{"formula": "half-Heusler TiPdSn", "sg": "F-43m, no. 216", "xc": "HSE06", "unit cell volume [Å³]": 231.9, "number of atoms in the cell": 12, "volume per atom [Å³]": 19.32}
{"formula": "ScGaN2", "sg": "P3m1", "xc": "r²SCAN", "unit cell volume [Å³]": 103.7, "number of atoms in the cell": 8}
{"formula": "monoclinic K5GaI6", "sg": "C2/m, no. 12", "xc": "r2SCAN+rVV10", "unit cell volume (24 atoms) [Å³]": 999.1}
{"formula": "CuGeAs2", "sg": "I-42d", "xc": "GGA-PBEsol", "unit cell volume [Å³]": 336.6, "number of atoms in the cell": 16}